r2SCAN+rVV10 predicts that PdIn6Sb2 (space group P-62m) has a calculated band gap with SOC of 0.00 eV. DFT (PBEsol) gives the (010) surface plane of ordered Hf0.5Ti1.5N (space group Amm2) a WF of 3.63 eV. PBEsol+DMFT predicts that Na3MoO4 (space group I-42m) has a maximum long-time d-shell magnetic moment in the paramagnetic phase of 0.799 Bohr magnetons and a largest instantaneous d-shell moment m_inst of 1.633 Bohr magnetons. r2SCAN+U shifted to the HSE06 gap predicts that CeCrSbO6 (space group P-31c) has a long-wavelength limit of the optical refractive index n∞ of 2.15, a high-frequency dielectric constant of 4.63, a n(589 nm) of 2.27, a Δn(λ → ∞) of 0.003, a double refraction for 589 nm light of 0.033 and an E_onset (direct absorption, α = 1/μm) of 2.78 eV. DFT (LDA) gives Zn2SnSiAs3P (space group P1) (remark: doubtful: it includes the strain energy of another functional's geometry) an energy of mixing ΔE_mix (reference states: Zn2SnSiAs4 and Zn2SnSiP4, both in space group I-4) of 3.414 meV per atom. DFT (r2SCAN) gives the (11-20) surface plane of WAl5 (space group P6_322) (outermost layer 3 Al, subsurface W2Al4) a direction-averaged surface stress (tensile positive) of 1.3 N/m. r2SCAN + spin-orbit coupling predicts that p-type carriers in BaW2TeO9 (space group P2_1) (remark: The holes are so heavy that they may hop rather than move in bands, which the calculation assumes) has a 300 K Seebeck coefficient when doped to 1e+18 carriers per cubic centimeter of 704 μV/K, a 300 K Seebeck coefficient when doped to 1e+19 carriers per cubic centimeter of 506 μV/K, a 300 K Seebeck coefficient when doped to 1e+20 carriers per cubic centimeter of 308 μV/K and a 300 K Seebeck coefficient when doped to 1e+21 carriers per cubic centimeter of 117 μV/K. r2SCAN+rVV10 gives BaErCuSe3 (space group Cmcm) (at T = 600 K) a median mean free path Λ of thermal energy carriers of 12 nm, a median group speed of heat-conducting phonon modes of 1.8 km s⁻¹ and a median phonon lifetime (heat-carrying modes) of 6.6 ps.